Calculated properties

Crystal	Symmetry	Functional	Result
Y2NiP	Amm2	DFT-r2SCAN	mean Bader basin volume V_Bader of Y 16.2 Å3; mean Bader basin volume V_Bader of Ni 23.2 Å3; mean Bader basin volume V_Bader of P 25.6 Å3
GaSrTeO5	C2/c, no. 15	DFT-r2SCAN	mean Bader basin volume V_Bader of Sr 17.1 Å3; mean Bader basin volume V_Bader of Ga 9.3 Å3; mean Bader basin volume V_Bader of Te 10.8 Å3; mean Bader basin volume V_Bader of O 15.2 Å3
Al5NiMn4	P4/mmm, no. 123	DFT-r2SCAN	mean Bader basin volume V_Bader of Mn 15.7 Å3; mean Bader basin volume V_Bader of Ni 18.3 Å3; mean Bader basin volume V_Bader of Al 10.6 Å3
Np3YRb2O12	P-1, no. 2	r2SCAN+U	mean Bader basin volume V_Bader of Rb 31.4 Å3; mean Bader basin volume V_Bader of Y 12.6 Å3; mean Bader basin volume V_Bader of Np 14.0 Å3; mean Bader basin volume V_Bader of O 17.5 Å3
Ba3B2N4	Immm, no. 71	DFT-r2SCAN	mean Bader basin volume V_Bader of Ba 26.3 Å3; mean Bader basin volume V_Bader of B 3.8 Å3; mean Bader basin volume V_Bader of N 21.0 Å3
Cr3GaMg2S8	R-3m, no. 166	DFT-r2SCAN	mean Bader basin volume V_Bader of Mg 6.4 Å3; mean Bader basin volume V_Bader of Ga 10.3 Å3; mean Bader basin volume V_Bader of Cr 9.8 Å3; mean Bader basin volume V_Bader of S 26.7 Å3
La6P2TeSe3	C2/m	r2SCAN+rVV10	mean Bader basin volume V_Bader of La 23.3 Å3; mean Bader basin volume V_Bader of P 32.8 Å3; mean Bader basin volume V_Bader of Te 39.4 Å3; mean Bader basin volume V_Bader of Se 33.9 Å3
CdCsAsS3	P21/c, no. 14	r2SCAN+rVV10	mean Bader basin volume V_Bader of Cs 39.0 Å3; mean Bader basin volume V_Bader of Cd 19.6 Å3; mean Bader basin volume V_Bader of As 20.2 Å3; mean Bader basin volume V_Bader of S 32.2 Å3
Ca5P2	C2/c, no. 15	r2SCAN+rVV10	mean Bader basin volume V_Bader of Ca 18.6 Å3; mean Bader basin volume V_Bader of P 42.3 Å3
Na4Np3TaN8	R-3m	DFT-r2SCAN	mean Bader basin volume V_Bader of Na 8.7 Å3; mean Bader basin volume V_Bader of Np 16.2 Å3; mean Bader basin volume V_Bader of Ta 10.8 Å3; mean Bader basin volume V_Bader of N 16.2 Å3
Zn2Cu2Pd5	Cm, no. 8	DFT-r2SCAN	mean Bader basin volume V_Bader of Pd 15.8 Å3; mean Bader basin volume V_Bader of Cu 11.6 Å3; mean Bader basin volume V_Bader of Zn 11.4 Å3
MgHfO3	R3c	DFT-r2SCAN	mean Bader basin volume V_Bader of Mg 4.7 Å3; mean Bader basin volume V_Bader of Hf 10.1 Å3; mean Bader basin volume V_Bader of O 14.0 Å3
Pd3ScCa2	P4/mmm, no. 123	DFT-r2SCAN	mean Bader basin volume V_Bader of Ca 13.6 Å3; mean Bader basin volume V_Bader of Sc 10.9 Å3; mean Bader basin volume V_Bader of Pd 27.9 Å3
Ru3Sm2Ge5	Ibam, no. 72	DFT-r2SCAN	mean Bader basin volume V_Bader of Sm 17.8 Å3; mean Bader basin volume V_Bader of Ru 19.0 Å3; mean Bader basin volume V_Bader of Ge 17.2 Å3
W3Nb	Fm-3m, no. 225	DFT-r2SCAN	mean Bader basin volume V_Bader of Nb 13.5 Å3; mean Bader basin volume V_Bader of W 17.3 Å3
Sr3NAt3	C2/m, no. 12	r2SCAN+rVV10	mean Bader basin volume V_Bader of Sr 21.9 Å3; mean Bader basin volume V_Bader of N 24.4 Å3; mean Bader basin volume V_Bader of At 57.6 Å3
Cr4InCuS8	R3m, no. 160	DFT-r2SCAN	mean Bader basin volume V_Bader of Cu 14.3 Å3; mean Bader basin volume V_Bader of In 14.4 Å3; mean Bader basin volume V_Bader of Cr 10.6 Å3; mean Bader basin volume V_Bader of S 23.5 Å3
Rh3Mn2Nb	Cmmm, no. 65	DFT-r2SCAN	mean Bader basin volume V_Bader of Nb 12.5 Å3; mean Bader basin volume V_Bader of Mn 11.0 Å3; mean Bader basin volume V_Bader of Rh 18.1 Å3
FeCoSi2	Cm	DFT-r2SCAN	mean Bader basin volume V_Bader of Fe 10.9 Å3; mean Bader basin volume V_Bader of Co 11.1 Å3; mean Bader basin volume V_Bader of Si 10.2 Å3
Cd2PtBa	Cmcm, no. 63	DFT-r2SCAN	mean Bader basin volume V_Bader of Ba 27.4 Å3; mean Bader basin volume V_Bader of Pt 27.2 Å3; mean Bader basin volume V_Bader of Cd 25.0 Å3
FeB4O7	P21/m, no. 11	r2SCAN+U	mean Bader basin volume V_Bader of Fe 9.8 Å3; mean Bader basin volume V_Bader of B 1.2 Å3; mean Bader basin volume V_Bader of O 11.1 Å3
HgCu2I3Br	Cm, no. 8	r2SCAN+rVV10	mean Bader basin volume V_Bader of Cu 16.3 Å3; mean Bader basin volume V_Bader of Hg 27.4 Å3; mean Bader basin volume V_Bader of I 40.4 Å3; mean Bader basin volume V_Bader of Br 33.8 Å3
SnGa4Ag	C2/m, no. 12	DFT-r2SCAN	mean Bader basin volume V_Bader of Ag 21.0 Å3; mean Bader basin volume V_Bader of Ga 19.5 Å3; mean Bader basin volume V_Bader of Sn 25.6 Å3
CaSnSe2	P4/mmm	r2SCAN+rVV10	mean Bader basin volume V_Bader of Ca 14.1 Å3; mean Bader basin volume V_Bader of Sn 23.2 Å3; mean Bader basin volume V_Bader of Se 34.1 Å3